Zr$_2$LiAu (space group P4/mmm, tetragonal), with the lattice vectors of Zr$_2$PdAu by HSE06 → computed band gap 0.00 eV
Sc$_8$Si$_4$CN (space group Cmmm, orthorhombic) by MS-PBEl → computed band gap 0.00 eV
Rb2LiScBr6 (space group Fm-3m) by HSE06 → computed band gap 4.34 eV
Ba$_2$CdNpO$_6$ (space group P2$_1$/c, monoclinic) by HSE06 → computed band gap 3.68 eV
Li$_4$Th$_3$Si$_4$ (space group Immm, orthorhombic) by HSE06 → computed band gap 0.00 eV
Hg2SiP2S (space group I-4m2) by HSE06 → computed band gap 0.48 eV
CsGaP (space group C2/m) by HSE06 → computed band gap 0.00 eV
ZrGe7O16 (space group C2) by HSE06 → computed band gap 5.73 eV
K2O8RbV2Y (space group No. 164) by HSE06 → computed band gap 4.98 eV
As2LaNi2Sr (space group P-3m1) by r2SCAN → computed band gap 0.00 eV
kesterite-type Cu$_2$ZnSiTe$_4$ by r2SCAN → computed band gap 0.74 eV; vs observed: Cu2ZnSiTe4 (tetragonal, I-42m): band gap = 1.47 eV
K$_5$SnBi$_3$ (space group P2$_1$/c, monoclinic) by r2SCAN+rVV10 → computed band gap 0.32 eV